First-principles data

| formula | symmetry | case | theory | remark | result | expt. |
|---|---|---|---|---|---|---|
| C14H14N4S4 | P-1 | - | r2SCAN+D3(BJ) | - | ΔEf 0.01 eV atom⁻¹ | - |
| Sc4Rh7Si6 | Im-3m | - | DFT (r2SCAN) | - | imaginary dielectric function ε2 (interband only) at 3 eV 18; imaginary dielectric function ε2 (interband only) at 5 eV 9.9 | - |
| Ta2MoIr | P4/mmm | on the lattice of Ta2MoCo | DFT-PBEsol | - | average DOS within approximately ±0.2 eV of the Fermi level 0.594 states/eV per atom; Fermi-surface average of vF 4.967 10⁵ m/s | - |
| 3R-tantalum carbosulfide | - | hole-type charge carriers | r2SCAN with spin–orbit coupling | The undoped crystal's own electrons and holes change the coefficient by 10 μV/K or more up to 10²¹ per cm³ at 300 K, up to 10²¹ at 600 K and up to 10²¹ at 900 K, and the second set's often at heavier doping and lower temperature too. Those values, of which some even have their sign reversed, hang on the overlap, and on giving electrons and holes the same relaxation time. r2SCAN can close a real gap | S (300 K, doping 1e+18 cm⁻³) -11 μV K⁻¹; S (300 K, doping 1e+19 cm⁻³) -12 μV K⁻¹; S (300 K, doping 1e+20 cm⁻³) -12 μV K⁻¹; S (300 K, doping 1e+21 cm⁻³) -12 μV K⁻¹ | - |
| LiNpTiS4 | Imma | - | DFT (r2SCAN) | - | saturation magnetization 0.30 T; spin polarisation P(EF) 100 % | - |
| MgGa2SnAs4 | I-42m | Sn vacancy, in the growth that favours it most | r2SCAN+rVV10 with HSE06 band edges | further charges may be stable | formation energy (charge -4, Fermi level at VBM) 7.63 eV | - |
| SrPdPtGa5 | Imm2 | - | DFT (r2SCAN) | - | elastic stiffness constant C44 37.7 GPa; elastic stiffness constant C55 35.2 GPa; elastic stiffness constant C66 46.0 GPa | - |
| BaFeRhO6 | P312 | - | PBEsol+DMFT | - | long-time d-shell moment in the paramagnet (maximum over sites) 2.358 Bohr magnetons; largest instantaneous d-shell magnetic moment 2.780 Bohr magnetons | - |
| CoTi4N3 | P63/mmc | - | DFT (r2SCAN) | - | atomic volume 10.7 Å^3/atom | - |
| cerussite (PbCO3) | Pnma | - | DFT (r2SCAN) | - | high-frequency dielectric constant 3.84; vibrational part of the static dielectric constant 22.9; n 1.96; optical birefringence 0.269; reflectivity below the band gap 0.105; electronic polarizability 7.83 Å³ per formula unit | refractive index 2.08 (cerussite, at 589 nm), size of the birefringence 0.276 (cerussite, at 589 nm) |
| Fr2KZrOF5 | I4mm | - | DFT (r2SCAN) | - | occupation n_3p per K atom 6.0; occupied K 3p band centre relative to the VBM -11.12 eV; occupation n_4d per Zr atom 1.7; occupied Zr 4d band centre relative to the VBM -2.81 eV; occupation n_2p per O atom 5.0; occupied O 2p band centre relative to the VBM -0.21 eV | - |
| Rb2Sn2O3 | R-3m | electrons as charge carriers | HSE06 with spin–orbit coupling | - | (S²σ/τ)_max at T = 300 K 4.1 ×10¹⁰ W/(m K² s); (S²σ/τ)_max at T = 600 K 15 ×10¹⁰ W/(m K² s); (S²σ/τ)_max at T = 900 K 32 ×10¹⁰ W/(m K² s) | - |
| CaRh2Ga2 | I4/mmm | - | DFT (r2SCAN) | - | orbital-resolved DOS at EF for Ca 3d (eV⁻¹ per Ca atom) 0.13; orbital-resolved DOS at EF for Rh 4d (eV⁻¹ per Rh atom) 0.19; orbital-resolved DOS at EF for Ga 4s (eV⁻¹ per Ga atom) 0.027; orbital-resolved DOS at EF for Ga 4p (eV⁻¹ per Ga atom) 0.29 | - |
| BeSiAsP | I212121 | carbon-on-phosphorus substitution, in the growth that favours it most | r2SCAN with HSE06 band edges | - | midgap formation energy 1.72 eV | - |
| A15 Mo3Al | - | - | DFT (r2SCAN) | - | average DOS within approximately ±0.4 eV of the Fermi level 0.419 states/eV per atom; Voigt–Reuss–Hill shear modulus 128.8 GPa; VRH-averaged elastic modulus E 327.2 GPa; elastic constant C11 452.4 GPa; elastic constant C12 130.0 GPa; elastic constant C44 110.8 GPa | - |
| P63mc CdBr2(0001) [4H polytype] on Pnma SrGd2O4(100), fit 2 | - | - | r2SCAN+rVV10 with HSE06 band edges | 4f levels left out | valence-band edge of the film above that of the substrate -2.86 eV; conduction-band edge of the film above that of the substrate -4.06 eV | - |